First-principles data

1. monoclinic strontium gold antimonide (Sr3Au4Sb2) (space group C2/m, No. 12): r2SCAN+rVV10 interband contribution to ε2 at 3 eV 8.7, interband contribution to ε2 at 5 eV 7.1
2. orthorhombic nickel palladium arsenide (Ni2Pd4As3) (space group Amm2, No. 38): r2SCAN interband contribution to ε2 at 3 eV 12, interband contribution to ε2 at 5 eV 6.7
3. SrZnSn2 (space group P21/m): r2SCAN interband contribution to ε2 at 0.5 eV 27, interband contribution to ε2 at 0.75 eV 21, interband contribution to ε2 at 1 eV 16, interband contribution to ε2 at 1.25 eV 16, interband contribution to ε2 at 1.5 eV 13, interband contribution to ε2 at 2 eV 17
4. Ti2Fe3Zn (space group P63/mmc): r2SCAN interband contribution to ε2 at 3 eV 17, interband contribution to ε2 at 5 eV 5.9
5. cubic calcium silver oxide (CaAg3O4) (space group Pm-3n, No. 223): r2SCAN interband contribution to ε2 at 3 eV 7.2, interband contribution to ε2 at 5 eV 4.9
6. trigonal niobium carbide (Nb2C) (space group P-3m1, No. 164): r2SCAN interband contribution to ε2 at 0.5 eV 60, interband contribution to ε2 at 0.75 eV 47, interband contribution to ε2 at 1 eV 36, interband contribution to ε2 at 1.25 eV 28, interband contribution to ε2 at 1.5 eV 24, interband contribution to ε2 at 2 eV 24
7. tetragonal ScPdSn4 intermetallic (space group I4/mcm, No. 140): r2SCAN interband contribution to ε2 at 0.5 eV 55, interband contribution to ε2 at 0.75 eV 69, interband contribution to ε2 at 1 eV 48, interband contribution to ε2 at 1.25 eV 40, interband contribution to ε2 at 1.5 eV 37, interband contribution to ε2 at 2 eV 22
8. monoclinic barium palladium silicide (BaPd2Si2) (space group C2/c, No. 15): r2SCAN interband contribution to ε2 at 0.5 eV 28, interband contribution to ε2 at 0.75 eV 24, interband contribution to ε2 at 1 eV 32, interband contribution to ε2 at 1.25 eV 26, interband contribution to ε2 at 1.5 eV 20, interband contribution to ε2 at 2 eV 15
9. orthorhombic AgZn5Al6 intermetallic (space group Cmmm, No. 65): r2SCAN interband contribution to ε2 at 0.5 eV 155, interband contribution to ε2 at 0.75 eV 47, interband contribution to ε2 at 1 eV 23, interband contribution to ε2 at 1.25 eV 13, interband contribution to ε2 at 1.5 eV 10, interband contribution to ε2 at 2 eV 20
10. tetragonal Mg2IrZn6 intermetallic (space group P4_2/mnm, No. 136): r2SCAN interband contribution to ε2 at 3 eV 16, interband contribution to ε2 at 5 eV 5.2
11. hexagonal SrLa2Zn6 intermetallic (space group P6/mmm, No. 191): r2SCAN interband contribution to ε2 at 3 eV 6.0, interband contribution to ε2 at 5 eV 7.5
12. monoclinic SrPtAg intermetallic (space group P2_1/c, No. 14): r2SCAN interband contribution to ε2 at 3 eV 9.5, interband contribution to ε2 at 5 eV 5.3
13. tetragonal barium rhodium silicide (BaRhSi3) (space group I4mm, No. 107): r2SCAN interband contribution to ε2 at 0.5 eV 91, interband contribution to ε2 at 0.75 eV 64, interband contribution to ε2 at 1 eV 43, interband contribution to ε2 at 1.25 eV 41, interband contribution to ε2 at 1.5 eV 25, interband contribution to ε2 at 2 eV 11
14. hexagonal LaMgGa4 intermetallic (space group P6/mmm, No. 191): r2SCAN interband contribution to ε2 at 0.5 eV 63, interband contribution to ε2 at 0.75 eV 68, interband contribution to ε2 at 1 eV 92, interband contribution to ε2 at 1.25 eV 51, interband contribution to ε2 at 1.5 eV 31, interband contribution to ε2 at 2 eV 22
15. tetragonal tin sulfide (Sn4S5) (space group I4/m, No. 87): r2SCAN+rVV10 interband contribution to ε2 at 3 eV 18, interband contribution to ε2 at 5 eV 8.5
16. Mg4AgIn5 (space group P4/mmm): r2SCAN interband contribution to ε2 at 3 eV 6.5, interband contribution to ε2 at 5 eV 1.4